[r2SCAN meta-GGA] BaGdAuS₃ (space group Cmcm, no. 63): E_hull = 59 meV atom⁻¹, cohesive energy = 4.88 eV/atom, density ρ = 6.62 g/cc, DFT+SOC formation energy = -1.822 eV/atom
[r2SCAN+SOC] Sr6YFe(BO3)6 (space group R-3): spin magnetization μ₀M = 0.15 T
[r2SCAN+U] Ca₃Fe₄Mo₆O₂₄ (space group P1̄, no. 2): E_hull = 121 meV atom⁻¹, density ρ = 3.96 g/cc
[r2SCAN+rVV10] Fe₂VSe₃ (space group P2₁/m, no. 11): E_hull = 41 meV atom⁻¹, cohesive energy = 4.40 eV/atom, density ρ = 5.48 g/cc
[r2SCAN with HSE06 band edges] Cs₃IO₅ (space group Cmcm, no. 63), vacancy on the oxygen sublattice (VO), 8g site at (0.19, 0.75, 0.25) (remark: further charges may be stable): (2+/+) double donor level above the valence band = 0.45 eV, (2+/+) double donor level below the conduction band = 3.52 eV, (+/0) donor level above the valence band = 1.54 eV, (+/0) donor level below the conduction band = 2.44 eV
[HSE06 hybrid DFT] NaBaAlH₆ (space group P2₁/c, no. 14): theoretical electronic band gap = 3.94 eV
[HSE06+D3(BJ)] Nb3SeS8 (space group C2/m): V/N = 18.5 Å³ per atom
[r2SCAN+U] Na₂PbUCl₈ (space group P2/m, no. 10): effective valence band density of states (300 K) = 1.1e+20 cm⁻³, ΔE to next VB (same spin) = 0.23 eV, energy distance to the opposite-spin VBM = 0.04 eV